Within r²SCAN, NiRu3Sb8 (#10) is found to have an energy above the convex hull of 25 meV/atom, an E_coh of 3.90 eV atom⁻¹, a D(EF) of 0.27 per eV per atom, a γ_bare of 7.7 mJ/(mol K²), a density of 8.62 g/cm3 and an energy of formation including the spin-orbit interaction of -0.238 eV atom⁻¹.
Rh5Ni (P-3m1) was studied in PBEsol+DMFT, where its electronic specific-heat coefficient γ equals 27.258 mJ/(mol K²).
Within r²SCAN, V4SiSb2 (#140) is found to have an energy above the convex hull of 8 meV/atom, an E_coh of 4.46 eV atom⁻¹, a D(EF) of 0.63 per eV per atom, a γ_bare of 10.36 mJ/(mol K²), a density of 6.66 g/cm3 and an energy of formation including the spin-orbit interaction of -0.398 eV atom⁻¹.
Within r²SCAN, YAgAu (#107) is found to have an energy above the convex hull of 0.0 meV/atom, an E_coh of 4.12 eV atom⁻¹, a D(EF) of 0.36 per eV per atom, a γ_bare of 2.52 mJ/(mol K²), a density of 10.38 g/cm3 and an energy of formation including the spin-orbit interaction of -0.656 eV atom⁻¹.
Within r2SCAN+U, AgMnVO4 (Pnma) is found to have a S_vib(50 K) of 19.6 J/(mol K), a S_vib(100 K) of 56.0 J/(mol K), a S_vib(200 K) of 122.5 J/(mol K), a S_vib(298 K) of 173.6 J/(mol K), a S_vib(600 K) of 279.3 J/(mol K) and a S_vib(1000 K) of 364.7 J/(mol K).
CoNi7B4 (Amm2) (-1% uniaxial strain along [001]) was studied in PBEsol+DMFT, where its electronic specific-heat coefficient γ equals 27.14 mJ/(mol K²).
Mn3RhTe8 (#166) was studied in r2SCAN+rVV10, where its energy above the convex hull equals 36 meV/atom, its E_coh equals 3.41 eV atom⁻¹, its D(EF) equals 0.38 per eV per atom, its γ_bare equals 10.8 mJ/(mol K²), its density equals 6.70 g/cm3 and its energy of formation including the spin-orbit interaction equals -0.395 eV atom⁻¹.
Within r2SCAN+U, ZnMnTi2O6 (#146) is found to have a S_vib(50 K) of 8 J/(mol K), a S_vib(100 K) of 38 J/(mol K), a S_vib(200 K) of 113 J/(mol K), a S_vib(298 K) of 182 J/(mol K), a S_vib(600 K) of 332 J/(mol K) and a S_vib(1000 K) of 453 J/(mol K).